Simulation summary

Q: What does DFT (r2SCAN) give for gallium tin iridium sulfide (GaSnIrS2) in No. 8?
A: The occupation n_4s per Ga atom is 1.2, the occupied Ga 4s band center relative to the valence band maximum is -6.06 eV, the occupation n_4p per Ga atom is 1.7, the occupation n_5s per Sn atom is 1.4, the occupied Sn 5s band center relative to the valence band maximum is -7.12 eV and the occupation n_5p per Sn atom is 2.2.

Task: estimate the DFT (r2SCAN) result for the Ti-Pt-Ga compound Ti2PtGa2 in No. 127.
Answer: occupation n_4p per Ga atom 2.5 and Ga 4p-band center vs. E_F (occupied states) -3.33 eV

Task: estimate the DFT (r2SCAN) result for barium aluminum germanide (Ba2AlGe3) in No. 69.
Answer: occupation n_5p per Ba atom 6.0, Ba 5p-band center vs. E_F (occupied states) -13.85 eV, occupation n_3p per Al atom 2.4, Al 3p-band center vs. E_F (occupied states) -3.47 eV, occupation n_4s per Ge atom 1.4 and Ge 4s-band center vs. E_F (occupied states) -8.89 eV

Task: estimate the r2SCAN+rVV10 result for lanthanum yttrium telluride (LaY3Te6) in No. 11.
Answer: occupation n_5d per La atom 1.9, occupation n_4f per La atom 0.2, occupied La 4f band center relative to the valence band maximum -1.71 eV, occupation n_4d per Y atom 1.8, occupation n_5s per Te atom 1.7 and occupied Te 5s band center relative to the valence band maximum -10.78 eV

Q: What does r2SCAN+rVV10 give for C5H14N2O7Se2V in No. 4?
A: The occupation n_2p per C atom is 2.7, the occupied C 2p band center relative to the valence band maximum is -6.78 eV, the occupation n_2p per O atom is 4.7, the occupied O 2p band center relative to the valence band maximum is -4.22 eV, the occupation n_4p per Se atom is 2.0 and the occupied Se 4p band center relative to the valence band maximum is -6.44 eV.

Task: estimate the DFT (r2SCAN) result for the Ca-La-Ru compound CaLa2Ru in No. 12.
Answer: occupation n_5d per La atom 2.3, La 5d-band center vs. E_F (occupied states) -1.55 eV, occupation n_4f per La atom 0.2, La 4f-band center vs. E_F (occupied states) -1.59 eV, occupation n_4d per Ru atom 7.5 and Ru 4d-band center vs. E_F (occupied states) -1.93 eV

Q: What does DFT (r2SCAN) give for CrCo14Ni in P4/mmm?
A: The occupation n_3d per Cr atom is 5.0, the Cr 3d-band center vs. E_F (occupied states) is -3.03 eV, the occupation n_3d per Co atom is 7.8, the Co 3d-band center vs. E_F (occupied states) is -2.97 eV, the occupation n_3d per Ni atom is 8.8 and the Ni 3d-band center vs. E_F (occupied states) is -2.38 eV.

Q: What does DFT (r2SCAN) give for the Ca-La-Rh-Pt compound Ca2La2RhPt2 in No. 12?
A: The occupation n_5d per La atom is 2.2, the La 5d-band center vs. E_F (occupied states) is -2.41 eV, the occupation n_4f per La atom is 0.2, the La 4f-band center vs. E_F (occupied states) is -2.25 eV, the occupation n_4d per Rh atom is 8.5 and the Rh 4d-band center vs. E_F (occupied states) is -2.24 eV.

Task: estimate the DFT (r2SCAN) result for Zr2TiNi3PdAs4 in Pm.
Answer: occupation n_4d per Pd atom 9.1, Pd 4d-band center vs. E_F (occupied states) -4.20 eV, occupation n_4s per As atom 1.6, As 4s-band center vs. E_F (occupied states) -12.17 eV, occupation n_4p per As atom 3.8 and As 4p-band center vs. E_F (occupied states) -4.32 eV

Q: What does DFT (r2SCAN) give for the Sr-Au-Zn compound SrAuZn11 in No. 12?
A: The occupation n_5d per Au atom is 9.8, the Au 5d-band center vs. E_F (occupied states) is -5.35 eV, the occupation n_3d per Zn atom is 10 and the Zn 3d-band center vs. E_F (occupied states) is -7.64 eV.

Q: What does r2SCAN+rVV10 give for (C6H8N2)(C6Br2F4) in P-1?
A: The occupation n_2p per C atom is 2.6, the occupied C 2p band center relative to the valence band maximum is -5.16 eV, the occupation n_1s per H atom is 0.7, the occupied H 1s band center relative to the valence band maximum is -5.24 eV, the occupation n_2p per N atom is 3.6 and the occupied N 2p band center relative to the valence band maximum is -3.69 eV.

Task: estimate the DFT (r2SCAN) result for the Ta-Fe compound Ta2Fe in No. 164.
Answer: occupation n_5d per Ta atom 4.1, Ta 5d-band center vs. E_F (occupied states) -2.24 eV, occupation n_3d per Fe atom 6.8 and Fe 3d-band center vs. E_F (occupied states) -2.16 eV

Q: What does DFT (r2SCAN) give for BaCuGe in Pnma?
A: The occupation n_5p per Ba atom is 6.0, the Ba 5p-band center vs. E_F (occupied states) is -13.96 eV, the occupation n_3d per Cu atom is 9.7, the Cu 3d-band center vs. E_F (occupied states) is -3.19 eV, the occupation n_4s per Ge atom is 1.7 and the Ge 4s-band center vs. E_F (occupied states) is -8.30 eV.

Task: estimate the DFT (r2SCAN) result for Sc4W2Zn3C3 in C2/c.
Answer: occupation n_3d per Sc atom 1.9, Sc 3d-band center vs. E_F (occupied states) -2.11 eV, occupation n_5d per W atom 5.0, W 5d-band center vs. E_F (occupied states) -3.01 eV, occupation n_3d per Zn atom 9.9 and Zn 3d-band center vs. E_F (occupied states) -7.04 eV

Q: What does r2SCAN+rVV10 give for La4Ba2Sb3O2 in No. 139?
A: The occupation n_5s per Sb atom is 1.6, the Sb 5s-band center vs. E_F (occupied states) is -9.24 eV, the occupation n_5p per Sb atom is 4.1, the Sb 5p-band center vs. E_F (occupied states) is -2.45 eV, the occupation n_2p per O atom is 4.8 and the O 2p-band center vs. E_F (occupied states) is -4.79 eV.

Task: estimate the DFT (r2SCAN) result for the Pd-Cu-Ag compound Pd2CuAg in No. 160.
Answer: occupation n_4d per Pd atom 9.4, Pd 4d-band center vs. E_F (occupied states) -2.44 eV, occupation n_3d per Cu atom 9.8, Cu 3d-band center vs. E_F (occupied states) -2.08 eV, occupation n_4d per Ag atom 9.9 and Ag 4d-band center vs. E_F (occupied states) -4.53 eV

Q: What does r2SCAN+rVV10 give for Rb2Sb4S7 in P21/c?
A: The occupation n_4p per Rb atom is 6.0, the occupied Rb 4p band center relative to the valence band maximum is -10.31 eV, the occupation n_5s per Sb atom is 1.8, the occupied Sb 5s band center relative to the valence band maximum is -8.29 eV, the occupation n_5p per Sb atom is 2.5 and the occupation n_3p per S atom is 4.7.

Q: What does DFT (r2SCAN) give for rhodium platinum boride (RhPt4B3) in No. 9?
A: The occupation n_4d per Rh atom is 8.3, the Rh 4d-band center vs. E_F (occupied states) is -2.57 eV, the occupation n_5d per Pt atom is 8.8, the Pt 5d-band center vs. E_F (occupied states) is -3.81 eV, the occupation n_2p per B atom is 2.4 and the B 2p-band center vs. E_F (occupied states) is -5.09 eV.

Task: estimate the DFT (r2SCAN) result for the Ca-Pd-Ag compound Ca4Pd2Ag5 in No. 10.
Answer: occupation n_4d per Pd atom 9.7, Pd 4d-band center vs. E_F (occupied states) -2.84 eV, occupation n_4d per Ag atom 9.9 and Ag 4d-band center vs. E_F (occupied states) -4.94 eV

Task: estimate the r2SCAN+rVV10 result for Bi3AsSe3 in P21/m.
Answer: occupation n_6s per Bi atom 1.9, occupied Bi 6s band center relative to the valence band maximum -10.54 eV, occupation n_6p per Bi atom 2.4, occupation n_4s per As atom 1.7, occupied As 4s band center relative to the valence band maximum -10.32 eV and occupation n_4p per As atom 3.7

Q: What does DFT (r2SCAN) give for the Cu-Al compound CuAl in No. 8?
A: The occupation n_3d per Cu atom is 9.7, the Cu 3d-band center vs. E_F (occupied states) is -4.24 eV, the occupation n_3p per Al atom is 2.5 and the Al 3p-band center vs. E_F (occupied states) is -4.76 eV.

Q: What does r2SCAN+rVV10 give for cesium protactinium uranium arsenide (Cs3Pa2UAs6) in No. 12?
A: The occupation n_5f per U atom is 2.8, the occupied U 5f band center relative to the valence band maximum is -0.46 eV, the occupation n_4s per As atom is 1.5, the occupied As 4s band center relative to the valence band maximum is -9.30 eV, the occupation n_4p per As atom is 3.7 and the occupied As 4p band center relative to the valence band maximum is -1.29 eV.

Task: estimate the DFT (r2SCAN) result for Sc6Ru5Sn in Immm.
Answer: occupation n_3d per Sc atom 1.8, Sc 3d-band center vs. E_F (occupied states) -1.99 eV, occupation n_4d per Ru atom 7.5, Ru 4d-band center vs. E_F (occupied states) -1.89 eV, occupation n_5s per Sn atom 1.3 and Sn 5s-band center vs. E_F (occupied states) -8.26 eV

Q: What does DFT (r2SCAN) give for copper gallium aluminum sulfide (Cu2GaAlS4) in No. 121?
A: The occupation n_3d per Cu atom is 9.8, the occupied Cu 3d band center relative to the valence band maximum is -1.83 eV, the occupation n_4s per Ga atom is 1.0, the occupied Ga 4s band center relative to the valence band maximum is -8.66 eV, the occupation n_4p per Ga atom is 1.7 and the occupation n_3p per Al atom is 1.6.

Q: What does DFT (r2SCAN) give for the Zr-Ag-Au-Zn compound ZrAgAuZn in No. 216?
A: The occupation n_4d per Zr atom is 3.6, the Zr 4d-band center vs. E_F (occupied states) is -2.14 eV, the occupation n_4d per Ag atom is 9.8, the Ag 4d-band center vs. E_F (occupied states) is -4.83 eV, the occupation n_5d per Au atom is 9.6 and the Au 5d-band center vs. E_F (occupied states) is -5.05 eV.

Task: estimate the r2SCAN+rVV10 result for C7H4Cl2O in No. 14.
Answer: occupation n_3p per Cl atom 5.0 and occupied Cl 3p band center relative to the valence band maximum -2.97 eV

Task: estimate the r2SCAN+rVV10 result for IrRb2BrCl5 in No. 107.
Answer: occupation n_3p per Cl atom 5.4 and Cl 3p-band center vs. E_F (occupied states) -2.57 eV

Q: What does r2SCAN+U give for gadolinium cobalt oxide (Gd5Co2O12) in No. 1?
A: The occupation n_5d per Gd atom is 1.2, the occupied Gd 5d band center relative to the valence band maximum is -2.45 eV, the occupation n_4f per Gd atom is 7.1, the occupied Gd 4f band center relative to the valence band maximum is -2.10 eV, the occupation n_3d per Co atom is 6.8 and the occupied Co 3d band center relative to the valence band maximum is -4.13 eV.

Task: estimate the r2SCAN+U result for radium titanium tantalum oxide (Ra3TiTa2O9) in No. 2.
Answer: occupation n_3d per Ti atom 2.4, occupied Ti 3d band center relative to the valence band maximum -1.90 eV, occupation n_5d per Ta atom 2.4, occupied Ta 5d band center relative to the valence band maximum -6.23 eV, occupation n_2p per O atom 5.0 and occupied O 2p band center relative to the valence band maximum -5.02 eV

Task: estimate the r2SCAN+rVV10 result for C10H16ClN2S4Sb in No. 2.
Answer: occupation n_3p per Cl atom 5.6 and occupied Cl 3p band center relative to the valence band maximum -1.46 eV

Task: estimate the DFT (r2SCAN) result for the Ta-Mo compound Ta7Mo5 in No. 65.
Answer: occupation n_5d per Ta atom 4.0, Ta 5d-band center vs. E_F (occupied states) -1.95 eV, occupation n_4d per Mo atom 5.3 and Mo 4d-band center vs. E_F (occupied states) -2.17 eV

Q: What does r2SCAN+rVV10 give for LaSeF in No. 62?
A: The occupation n_5d per La atom is 1.4, the occupied La 5d band center relative to the valence band maximum is -2.87 eV, the occupation n_4f per La atom is 0.2, the occupied La 4f band center relative to the valence band maximum is -1.73 eV, the occupation n_4p per Se atom is 4.7 and the occupied Se 4p band center relative to the valence band maximum is -0.85 eV.